DFT results

Q: What does LDA give for Sn4SSeTe2 (space group R-3m)?
A: The volume of the conventional unit cell (hexagonal axes) is 654.1 Å³, the number of formula units Z is 3 and the volume per atom is 27.25 Å³.

Task: estimate the r²SCAN result for CsCuZn2Se3 (space group P2221).
Answer: volume of the conventional unit cell (Z = 2) 357.8 Å³

Q: What does r²SCAN give for Ta4CN3 (space group Pm-3m)?
A: The volume of the conventional unit cell (8 atoms) is 85.92 Å³ and the volume per atom is 10.74 Å³.

Task: estimate the GGA-PBEsol result for Mg6AuGa2 (space group P-62m).
Answer: volume of the conventional unit cell 176.0 Å³ and number of atoms in the cell 9

Task: estimate the PET-OMAD-S (machine-learned potential) result for ordered Pd2Ge0.5Si0.5 (space group C2/m) (remark: doubtful).
Answer: volume of the conventional unit cell 186.5 Å³ and number of atoms in the cell 12

Task: estimate the r²SCAN result for B2AsN (space group P-4m2).
Answer: volume of the conventional unit cell (4 atoms) 38.16 Å³

Q: What does r²SCAN give for HoAl3 (space group Pm-3m)?
A: The volume of the conventional unit cell is 75.00 Å³ and the number of atoms in the cell is 4.

Q: What does rVV10 give for Xe (space group Fm-3m)?
A: The volume of the conventional unit cell (4 atoms) is 220.1 Å³.